Within DFT (r2SCAN), Pd6VHf (P4/mmm) is found to have an average volume of hafnium atoms by Bader partitioning of 12.3 Å³, an average volume of vanadium atoms by Bader partitioning of 10.5 Å³ and an average volume of palladium atoms by Bader partitioning of 16.5 Å³.
Within r2SCAN+rVV10, ThInNaBr6 (P-31c) is found to have an average volume of sodium atoms by Bader partitioning of 9.5 Å³, an average volume of indium atoms by Bader partitioning of 31.4 Å³, an average volume of thorium atoms by Bader partitioning of 21.4 Å³ and an average volume of bromine atoms by Bader partitioning of 42.8 Å³.
Within r2SCAN+rVV10, Tl5PSe4Cl2 (Amm2) is found to have a convex hull distance ΔE_hull of 44 meV per atom, an E_coh per atom of 3.02 eV atom⁻¹, a D_calc of 6.58 g/cm³ and a heat of formation with spin-orbit effects included of -0.567 eV atom⁻¹.
Sc5O6 (C2/m) was studied in DFT (r2SCAN), where its PDOS(E_F) of scandium 3d orbitals per eV per atom of Sc equals 0.70 and its PDOS(E_F) of oxygen 2p orbitals per eV per atom of O equals 0.058.
Within DFT (r2SCAN), Zn6Cu5Ru (Immm) is found to have a density of states at the Fermi level of 0.32 per eV per atom.
Within r2SCAN+D3(BJ), SnAu3Mg4 (R-3m) (cell parameters taken from Mg4Au3Ga) is found to have a DOS within ~0.2 eV of E_F of 0.264 states/eV per atom.
Within DFT (r2SCAN), the (110) surface of Nb2Mg2O7 (C2/m) (10.4-Å-thick slab) is found to have a surface ionisation energy of 7.5 eV.
Ru12La (I4/mmm) was studied in DFT (r2SCAN), where its DOS within ~0.4 eV of E_F equals 1.297 states/eV per atom.
Fe0.76B0.15Si0.09 glass was studied in DFT (r2SCAN) (remark: a learned potential made the glass), where its material density equals 7.109 g/cm³, its average atomic coordination equals 12.105, its average bond distance equals 2.485 Å and its formation energy per atom equals -0.017 eV atom⁻¹.
Within DFT (r2SCAN), Y2AlSn2 (P4/mbm) is found to have a number of 5p electrons per tin atom in filled states of 2.9 and a barycentre of the filled part of the Sn 5p band referenced to the Fermi energy of -3.20 eV.
Within HSE06+SOC, p-type transport in zinc-blende cadmium(II) oxide is found to have a Seebeck coefficient at room temperature and a carrier concentration of 1e+18 cm⁻³ of 663 uV/K, a Seebeck coefficient at room temperature and a carrier concentration of 1e+19 cm⁻³ of 466 uV/K, a Seebeck coefficient at room temperature and a carrier concentration of 1e+20 cm⁻³ of 273 uV/K and a Seebeck coefficient at room temperature and a carrier concentration of 1e+21 cm⁻³ of 104 uV/K.
Ag2Zn2Sn (P4/mbm) was studied in DFT (r2SCAN), where its average Ag Bader charge equals -0.26 e, its average Zn Bader charge equals 0.16 e and its average Sn Bader charge equals 0.19 e.